Calculated properties

Crystal & Symmetry & Functional & Result \\
\hline
ZnInON & Pmc21 & hybrid DFT (HSE06) & ε$_∞$ 5.51; n 2.35; n$_{max}$ − n$_{min}$ 0.077; reflectance in the transparent region below the gap 0.162; electronic polarizability 7.84 Å³ per formula unit \\
CrGeS$_3$ & R$\bar{3}$ & r2SCAN+rVV10 & nearest-neighbour bond length d(Ge–S) 2.23 Å; nearest-neighbour bond length d(Cr–S) 2.45 Å \\